DFT results

* Ti3AlN (space group Pm-3m), (110) surface, ending in half a plane of Ti over TiAlN: DFT (r2SCAN) γ_surf 2.3 J m-2